Formula & Symmetry & Case & Method & Remark & Result \\
\hline
Y₃Ir₂Ge₆ & Immm & - & r2SCAN & - & volume 20 Å3/atom \\
Ba₂Ge & Pnma & N replacing Ge & DD-RSH-CAM & further charges may be stable & donor level (0/+) above Ev 0.19 eV; donor level (0/+) below Ec 0.00 eV \\
Zr3CBi & Cmcm & - & r2SCAN & - & N(EF) including spin-orbit coupling 0.45 per eV per atom \\
Na₇Al₃O₈ & P-1 & - & r2SCAN & - & C24 9.0 GPa; C25 5.1 GPa; C26 4.6 GPa; C34 -4.6 GPa; C35 13.8 GPa; C36 1.6 GPa \\
MnAs(10-10) [P6₃/mmc] deposited on ZnS(100) [F-43m] & - & - & r2SCAN+rVV10 & - & minimum distance across the interface d_min 2.28 Å; interface dipole Δ -1.49 eV \\
Rh₄Zn₃As & P4/mmm & - & r2SCAN & - & volume-normalised absorption cross-section of a small spherical particle in water over 400–700 nm 14 μm²/μm³; volume-normalised absorption cross-section of a small spherical particle in water over 700–1350 nm 5.2 μm²/μm³ \\
HfFeIrSn & F-43m & - & r2SCAN + SOC & - & magnetocrystalline anisotropy K -1.73 MJ/m³; magnetocrystalline anisotropy (MCA) -0.71 meV per magnetic atom \\
CsLaCdTe₃ & Cmcm & p-type carriers & r2SCAN + SOC & - & absolute Seebeck coefficient S(T = 300 K) at doping level N = 1e+18 cm⁻³ 481 uV/K; absolute Seebeck coefficient S(T = 300 K) at doping level N = 1e+19 cm⁻³ 289 uV/K; absolute Seebeck coefficient S(T = 300 K) at doping level N = 1e+20 cm⁻³ 135 uV/K; absolute Seebeck coefficient S(T = 300 K) at doping level N = 1e+21 cm⁻³ 39 uV/K \\
Pt₇Ge & Fm-3m & - & r2SCAN & - & Pt 5d projected DOS at the Fermi level (states/eV per Pt atom) 1.23; Ge 4s projected DOS at the Fermi level (states/eV per Ge atom) 0.070; Ge 4p projected DOS at the Fermi level (states/eV per Ge atom) 0.053 \\
Mg₅In & P-62m & - & r2SCAN & - & ρλ figure of merit along the worst transport axis 10.5 ×10⁻¹⁶ Ω m² \\
CuZrF₆·4H₂O & P2₁/c & - & r2SCAN+rVV10 & - & Cu root mean square displacement (1D RMSD) at 0 K 0.048 Å; Zr root mean square displacement (1D RMSD) at 0 K 0.041 Å; O root mean square displacement (1D RMSD) at 0 K 0.073 Å; H root mean square displacement (1D RMSD) at 0 K 0.144 Å; F root mean square displacement (1D RMSD) at 0 K 0.076 Å \\
Zr₃O₃N₂ & Cm & native N interstitial & r2SCAN with HSE06 band edges & further charges may be stable & zero-phonon line for electron capture in charge state 0 2.05 eV; structural relaxation energy after a defect of charge 0 captures an electron 1.01 eV; mean phonon energy ħω for electron capture at q = 0 75 meV; HR factor S, lower limit (e⁻ capture, charge state 0) 13.5; classical nonradiative multiphonon (NMP) barrier for electron capture in charge state 0 0.26 eV; peak emission energy Eem for electron capture at charge 0 (if radiative) 1.04 eV \\